Ba2Zr7O16 (space group R-3), positive charge carriers (holes) / r2SCAN + spin-orbit coupling / Seebeck coefficient at 300 K (doping 1e+18 per cm³): 640 μV/K / Seebeck coefficient at 300 K (doping 1e+19 per cm³): 441 μV/K / Seebeck coefficient at 300 K (doping 1e+20 per cm³): 245 μV/K / Seebeck coefficient at 300 K (doping 1e+21 per cm³): 95 μV/K
MgIn12Bi6 (space group R-3m) / r2SCAN+rVV10 / plasma frequency: 4.27 eV / rms Fermi velocity: 6.30 ×10⁵ m/s / resistivity times mean free path: 18.9 ×10⁻¹⁶ Ω m² / lowest plasma frequency: 3.89 eV / highest plasma frequency: 4.45 eV / resistivity times mean free path along best axis: 17.6 ×10⁻¹⁶ Ω m²
ZrTi4Ir (space group C2/m), +2.25% (001) biaxial strain / PBEsol / density of states within about 0.2 eV of the Fermi level: 1.217 states/eV per atom / energy relative to the unstrained cell: 10.94 meV/atom / mean in-plane stress, positive in tension: 5.001 GPa
YBC (space group C2/m) / r2SCAN / permittivity at 633 nm (ε1): -0.60 / permittivity at 633 nm (ε2): 8.8